Calculated properties

compound, space group, system, method, remark, result, lab value
cubic LaYRhIr, F-43m, 193Ir Mössbauer effect, DFT (r2SCAN), -, isomeric shift of iridium referred to Ir metal 2.19 mm/s; quadrupole splitting (QS) at the Ir site 0.00 mm/s, -
orthorhombic AlInN2(100) [wurtzite (11-20)] with a CsCl-type HoMg(110) overlayer, -, -, r²SCAN+rVV10 with HSE06 band edges, this method failed a lab check: a barrier's change between two metals on one substrate; 4f levels left out, n-type Schottky barrier 0.19 eV; p-type Schottky barrier 2.32 eV, -
Y4O5, C2/m, -, DFT (r2SCAN), the magnetic order is undecided, maximum magnetic moment on an individual atom 0.31 μB; μ0M 0.03 T; absolute value of the spin polarization at EF 2 %, -
rhombohedral Ce7IrBr12, R-3, -, r²SCAN+U, -, on-site magnetic moment m_Ir -0.05 μB, -
As2S2Se, R-3m, on the lattice of Sc2S2Se, HSEsol, -, theoretical band gap 0.92 eV, "unstrained As2S2Se (amorphous): optical gap 1.79 eV (298 K, photon energy where absorption coefficient is about 8 cm-1, optical transmission)"
LaAu3In4, P4/mmm, -, DFT (r2SCAN), -, formation enthalpy -0.55 eV atom⁻¹, -
AlGaN2, Pmc21, -, G0W0+BSE, -, BSE refractive index at 589 nm 2.205, -
Al2GeTe, I-42d, Cd on Al's site, "r²SCAN, against HSE06's band edges", -, acceptor energy level EA measured from the top of the valence band 0.51 eV; distance of the deepest charge transition level from the closer band edge 0.51 eV, -
hexagonal LaRh6Ge4, P-6m2, -, DFT (r2SCAN), -, DOS(EF) 0.34 per eV per atom, -
Y4Ni3Ge8, Pmm2, -, DFT (r2SCAN), -, σ_abs/V for a small spherical nanoparticle in water at λ = 400–700 nm 14 μm²/μm³; σ_abs/V for a small spherical nanoparticle in water at λ = 700–1350 nm 6.7 μm²/μm³, -
monoclinic Cu2Si2As3P, C2, -, DFT (r2SCAN), -, average self-force constant of Cu 114 N/m; average self-force constant of Si 185 N/m; average self-force constant of As 160 N/m; average self-force constant of P 184 N/m, -
Ag2HgSnS4, I-42m, -, r²SCAN+rVV10, -, V/N 24.3 Å³/atom, -
CaAsP2, P-1, -, DFT (r2SCAN), -, interband part of Im ε(ω) at a photon energy of 3 eV 11; interband part of Im ε(ω) at a photon energy of 5 eV 12, -
orthorhombic LaGaTe2, Cmcm, neutral Ga-site vacancy, r²SCAN+rVV10, -, vacancy-induced change in total magnetic moment 0.00 μB, -
trigonal EuAlTeO6, P312, -, DFT (r2SCAN), -, theoretical Eg^dir 0.65 eV; theoretical Eg (with SOC) 0.56 eV, -
tetragonal Ba3In2O6, I4/mmm, holes, HSE06 with spin–orbit coupling, -, maximum power factor per unit relaxation time (PF/τ) at 300 K 10 ×10¹⁰ W/(m K² s); maximum power factor per unit relaxation time (PF/τ) at 600 K 23 ×10¹⁰ W/(m K² s); maximum power factor per unit relaxation time (PF/τ) at 900 K 35 ×10¹⁰ W/(m K² s), -